compound, theory, remark, Cahill-Watson-Pohl minimum thermal conductivity at room temperature [W/m·K], high-T Cahill-Watson-Pohl minimum thermal conductivity [W/m·K], longitudinal acoustic (LA) sound velocity v_LA [km s⁻¹], shear-wave velocity V_S [km s⁻¹]
amorphous Si₂₁.₇La₁₃.₉O₆₄.₃, r2SCAN+rVV10, a learned potential made the glass, 0.89, 0.98, 4.93, 2.70
"amorphous indium-germanium-arsenic-selenium (20 at.% In, 10 at.% Ge, 6 at.% As and 64 at.% Se)", r2SCAN+rVV10, a learned potential made the glass; its conductivities tend to be high, 0.31, 0.32, 2.57, 1.38
amorphous Hf₂₂Ti₇.₅Nb₃.₃O₆₇.₂, r2SCAN+rVV10, a learned potential made the glass, 0.94, 1.0, 4.81, 2.57
amorphous Hf59Si41 oxide, r2SCAN+rVV10, a learned potential made the glass, 0.89, 0.98, 4.68, 2.53
amorphous Sn₂₂.₇In₁₂.₈O₆₄.₅, r2SCAN+rVV10, a learned potential made the glass, 0.91, 1.0, 5.02, 2.54
amorphous Hf₂₇Sc₇.₆O₆₅.₄, r2SCAN+rVV10, a learned potential made the glass, 0.94, 1.1, 4.96, 2.56
amorphous Ge28Ga17Se55, r2SCAN+rVV10, a learned potential made the glass; its conductivities tend to be high, 0.38, 0.39, 2.92, 1.62
amorphous Al₁₃.₃Nb₃.₈Te₁₇.₈O₆₅.₁, r2SCAN+rVV10, a learned potential made the glass, 0.79, 0.85, 4.18, 2.39
amorphous Ta₂₀.₅Si₃.₉Ti₃.₉Ga₁.₈O₆₉.₈, r2SCAN+rVV10, a learned potential made the glass, 0.78, 0.84, 4.16, 2.32
amorphous In₁₉.₈Sn₁₁.₄Zr₅.₅O₆₃.₄, r2SCAN+rVV10, a learned potential made the glass, 0.91, 1.0, 5.05, 2.54
amorphous GeTe₄, r2SCAN+rVV10, a learned potential made the glass; its conductivities tend to be high, 0.23, 0.23, 2.14, 1.15
amorphous Si₂₃.₅Mg₂₀.₈O₃₁.₈N₂₄, r2SCAN+rVV10, a learned potential made the glass, 1.4, 1.8, 7.86, 4.41